DFT results

ThRh2Ge2 (I4/mmm) was studied in PBEsol with the coupling to phonons, where its Sommerfeld coefficient γ equals 10.82 mJ/(mol K²). Within r²SCAN, marcasite-type RuTe2 (Pnnm) is found to have a density of 8.53 g/cm³, an energy above competing phases of -398 meV/atom and a cohesive energy of 4.01 eV/atom. In experiments on RuTe2 (pyrite, Pa-3), the density is 9.066 g/cm³. The (001) surface plane of lanthanum antimonide (La2Sb) (I4/mmm, no. 139) was studied in r2SCAN+rVV10, where its surface energy equals 0.80 J/m2. lithium cobalt nickel silicide (LiCoNiSi) (F-43m, no. 216) was studied in r²SCAN, where its calculated band gap equals 0.00 eV. Ca3 F2 O12 Ta4 (R-3m, no. 166) was studied in HSE06, where its net magnetic moment equals 0.00 μB/atom. Within r²SCAN, ScRuRhSb (P4/nmm) is found to have a density of 9.48 g/cm³, a cohesive energy of 5.31 eV/atom and a states at Fermi level of 0.40 per eV per atom. Within r²SCAN, titanium cobalt ruthenium germanide (TiCoRuGe) (F-43m, no. 216) is found to have a largest atomic moment of 1.33 μB, a magnetisation of 0.00 T, a size of the spin polarisation at Fermi level of 0.0 % and a lead of parallel spins over the best other order of -34 meV per magnetic atom. Within MACE-MPA-0 (machine-learned potential), PrPt4In intermetallic (F-43m, no. 216) (+1.5% biaxial strain in the (001) plane, other dimensions held) is found to have an energy relative to the unstrained cell of 8.131 meV/atom and a mean in-plane stress, positive in tension of 4.319 GPa. Within r²SCAN, a H_i center in half-Heusler LiAlSi is found to have a binding energy of one added H atom of -1.31 eV, a volume that one added H atom takes up of 9.2 Å³ and a change of the cell's net moment with one H atom added of 0.00 μB. Y5Pt4 intermetallic (P41212, no. 92) was studied in r²SCAN, where its density equals 9.80 g/cm³, its energy above competing phases equals 10 meV/atom, its cohesive energy equals 6.04 eV/atom and its states at Fermi level equals 0.70 per eV per atom. Within r²SCAN, Cu1 Hf1 P1 Si1 (P4/nmm, no. 129) is found to have a resistivity at 300 K of a square wire 8 nm wide in r2SCAN of 44.4 μΩ cm. KCaP (P4/nmm) was studied in PBEsol, harmonic, where its lowest optical phonon at Γ (negative if imaginary) by PBEsol equals 51 cm⁻¹, its highest phonon at Γ without the LO shift by PBEsol equals 254 cm⁻¹, its lowest phonon among the waves that double the cell (negative if imaginary) by PBEsol equals -29 cm⁻¹, its most imaginary phonon (negative, or 0 if there is none) by PBEsol equals -29 cm⁻¹ and its top of the phonon spectrum by PBEsol equals 303 cm⁻¹.